DFT results

| Formula | Symmetry | Method | Remark | Result |
|---|---|---|---|---|
| Fe$_{3}$Co$_{2}$Ir$_{4}$ | C2/m | r2SCAN | - | unit cell volume (18 atoms) 232.4 Å³; volume per atom 12.91 Å³ |
| Fe$_{2}$Pd$_{7}$ | Fmmm | EAM (force field) | - | cell volume 506.9 Å³; number of formula units Z 4 |
| Mg$_{2}$AsN$_{3}$ | Cmc2$_{1}$ | HSE06 | - | cell volume V 285.8 Å³; number of atoms in the cell 24 |
| PtCu2 | Cmcm | PBEsol | - | volume of the conventional unit cell (12 atoms) 152.0 Å³; volume per atom 12.67 Å³ |
| Fe$_{7}$Cr$_{6}$ | R$\bar{3}$m | PBEsol | doubtful | conventional cell volume (hexagonal axes, Z = 3) 419.0 Å³; volume per atom 10.74 Å³ |
| VMoIrCu | Pmmm | PBEsol | - | unit cell volume (4 atoms) 53.28 Å³ |
| Sc5Ge3 | P63/mcm | r2SCAN | - | unit cell volume 322.1 Å³; number of formula units Z 2 |
| high-pressure Ama2 lithium tetrahydroborate | - | PBE | - | unit cell volume 206.9 Å³; number of atoms in the cell 24 |
| Nb$_{2}$Au$_{12}$ZnNi | I4/mmm | PET-OMat-S (machine-learned potential) | - | cell volume V 557.1 Å³; number of atoms in the cell 32; volume per atom 17.41 Å³ |
| LaLuAl$_{2}$O$_{6}$ | P4/mmm | PBEsol | - | volume of the unit cell (10 atoms) 102.5 Å³ |
| TlAgMnSnI$_{6}$ | R3 | LDA | - | conventional cell volume (hexagonal axes, Z = 3) 1019 Å³ |
| Ba$_{3}$SiO | Imma | BEEF-vdW | - | cell volume (20 atoms) 627.0 Å³; volume per atom 31.35 Å³ |